Computed values

formula, space group, method, result
tetragonal Sc2TaBiO8, "I-4, #82", r2SCAN+rVV10, unit cell volume 269.7 Å³; number of atoms in the cell 24
tetragonal RbSrSb, "P4/nmm, #129", DFT (PBEsol), unit cell volume 266.6 Å³; number of formula units Z 2
triclinic Hf2SbS5Br, "P1, #1", DFT (PBE), unit cell volume (Z = 2) 632.5 Å³
orthorhombic Zn2NH, "Fddd, #70", r2SCAN meta-GGA, unit cell volume 329.5 Å³; number of atoms in the cell 32
In2Ga2STe2Se, Pm, r2SCAN+D3(BJ), unit cell volume 235.2 Å³; number of formula units Z 1
delafossite AgInO2, "R-3m, #166", PET-OMAD-S (machine-learned potential), "unit cell volume (hexagonal axes, 12 atoms) 176.1 Å³; volume per atom 14.68 Å³"
rhombohedral Pd3Ag, "R-3m, #166", N12, "unit cell volume (hexagonal axes, 12 atoms) 183.7 Å³; volume per atom 15.31 Å³"
TiTaCu, P4/nmm, vdW-DF-cx, unit cell volume 91.68 Å³; number of atoms in the cell 6
zinc-blende HgSe, F-43m, DFT (PBEsol), unit cell volume (Z = 4) 232.1 Å³
monoclinic Cu2PbO2, "C2/c, #15", DFT (PBE), unit cell volume (Z = 4) 315.6 Å³
monoclinic ordered GaP0.5As0.5, "C2/m, #12", DFT (PBEsol), unit cell volume 344.7 Å³; number of atoms in the cell 16
tetragonal ZrPd3, "I4/mmm, #139", r2SCAN meta-GGA, unit cell volume (8 atoms) 128.9 Å³; volume per atom 16.11 Å³
tetragonal RuCoAl2, "P4/mmm, #123", DFT (PBEsol), unit cell volume (4 atoms) 49.18 Å³; volume per atom 12.29 Å³
rhombohedral MgZnSi2O6, "R3, #146", rigid-ion Morse (force field), unit cell volume (hexagonal axes) 274.9 Å³; number of formula units Z 3
tetragonal WPd3In2, "P4/mmm, #123", HSE06 hybrid DFT, unit cell volume (Z = 1) 98.96 Å³
FeSi2, Fmmm, SevenNet-l3i5 (machine-learned potential), unit cell volume (Z = 8) 286.5 Å³
trigonal NiAgCu2Al6, "P3m1, #156", r2SCAN+rVV10, unit cell volume (10 atoms) 148.7 Å³
monoclinic AuGaCl4, "C2/m, #12", PBE+D3(BJ), unit cell volume 281.2 Å³; number of atoms in the cell 12; volume per atom 23.44 Å³
rhombohedral Hf2Ti2CN3, "R-3m, #166", PET-MAD-S 1.6 (machine-learned potential), "unit cell volume (hexagonal axes, Z = 3) 260.0 Å³"
LaHg2Cd, Fm-3m, r2SCAN meta-GGA, unit cell volume 403.7 Å³; number of formula units Z 4; volume per atom 25.23 Å³
orthorhombic Hf2Si3, "Pmma, #51", r2SCAN meta-GGA, unit cell volume (10 atoms) 177.0 Å³
wolframite-type GaTaO4, P2/c, r2SCAN meta-GGA, unit cell volume 127.2 Å³; number of formula units Z 2; volume per atom 10.60 Å³
rhombohedral Sn2Pb3S2Se3, "R3m, #160", DFT (PBEsol), "unit cell volume (hexagonal axes, 30 atoms) 793.9 Å³"
Ba2YTaO6, C2/m, MACE-MPA-0 (machine-learned potential), unit cell volume 311.3 Å³; number of formula units Z 2; volume per atom 15.56 Å³
trigonal ordered Hg0.375Zn0.625S0.875Se0.125, "P3m1, #156", PET-MAD-S 1.6 (machine-learned potential), unit cell volume 356.4 Å³; number of atoms in the cell 16; volume per atom 22.27 Å³
tetragonal Sr2BeN2, "I4/mmm, #139", PET-OMat-S (machine-learned potential), unit cell volume (10 atoms) 175.3 Å³
orthorhombic CoNi2Si6, "Immm, #71", SevenNet-0 (machine-learned potential), unit cell volume 237.6 Å³; number of formula units Z 2
Sc9Al3N2, P-3m1, r2SCAN meta-GGA, unit cell volume (14 atoms) 260.7 Å³
rhombohedral Zr3TaC2N2, "R-3m, #166", r2SCAN meta-GGA, unit cell volume (hexagonal axes) 289.0 Å³; number of atoms in the cell 24
trigonal ScAlCO, "P3m1, #156", r2SCAN meta-GGA, unit cell volume (4 atoms) 46.48 Å³
B20 RuSi, -, SevenNet-l3i5 (machine-learned potential), unit cell volume 107.3 Å³; number of formula units Z 4
C13H13NO4, P-1, r2SCAN+rVV10, unit cell volume (62 atoms) 543.1 Å³